Computed values

Calculations on the (010) surface of Ti2Sn3O10 (Cmm2) with r²SCAN yield a surface ionization potential of 7.80 eV.
Calculations on C38H34N6O2 (P-1) with r2SCAN+rVV10 yield an electron occupation of the 2p subshell per carbon atom of 2.7, a centroid of the occupied C 2p PDOS (E_VBM = 0) of -6.02 eV, an electron occupation of the 1s subshell per hydrogen atom of 0.6, a centroid of the occupied H 1s PDOS (E_VBM = 0) of -6.82 eV, an electron occupation of the 2p subshell per oxygen atom of 4.6 and a centroid of the occupied O 2p PDOS (E_VBM = 0) of -4.65 eV.
Calculations on Ba2CmF8 (C2/m) with r²SCAN yield an E above hull of 0.0 meV/atom, an atomization energy per atom of 5.25 eV/atom, a crystal density of 6.48 g/cm^3, a total magnetic moment of 6 μB per formula unit and a DFT+SOC formation energy of -3.919 eV/atom.
With r2SCAN with HSE06 band edges, we obtain for the N_In defect in ordered In0.25Ga0.75N (Cm) a ZPL for capture of a valence-band hole (initial charge state 0) of 1.74 eV, a relaxation energy E_rel (hole capture, initial charge 0) of 0.40 eV, an average phonon energy ⟨ħω⟩ for hole trapping at a defect of charge 0 of 55 meV, a Huang–Rhys factor (lower bound) for hole capture in the 0 charge state of 7.3, a classical energy barrier for hole capture by multiphonon emission at charge 0 of 1.11 eV and a vertical emission energy for radiative hole capture by the 0 state of 1.34 eV.
With r2SCAN+rVV10 with HSE06 band edges, we obtain for interstitial Al in zinc-blende InAs (F-43m) (in the growth that favours it most) (remark: further charges may be stable) an E_f(q = +3, E_F = E_VBM) of 1.01 eV and an E_f(q = +2, E_F = E_VBM) of 1.40 eV.
With PBEsol, we obtain for Cs6H4IBr (C2/m) a static dielectric constant ε_0 of 8.4.
Calculations on Ti5Mn4Ag (P4/mmm) with r²SCAN yield a silver electric field gradient (V_zz) of -6.27 ×10²¹ V/m² and a silver electric field gradient (EFG) asymmetry parameter of 0.00.
With r²SCAN, we obtain for TiNi5Al2 (I4/mmm) (remark: metallic, and in good metals electrons carry most of the heat) a Pugh ratio (K/G) of 2.25, a longitudinal wave velocity of 6.57 km s⁻¹, a v_t of 3.47 km s⁻¹, a mean acoustic wave velocity of 3.88 km s⁻¹, a Debye temperature θ_D of 510 K and a minimum lattice thermal conductivity κ_min of 1.5 W m-1 K-1.